According to DFT (r2SCAN), ordered LaGe0.75Si0.25 (space group Pmm2) has a partial DOS of La 5d states at EF per eV and La atom of 0.67, a partial DOS of La 4f states at EF per eV and La atom of 0.081, a partial DOS of Ge 4s states at EF per eV and Ge atom of 0.026, a partial DOS of Ge 4p states at EF per eV and Ge atom of 0.19 and a partial DOS of Si 3p states at EF per eV and Si atom of 0.20.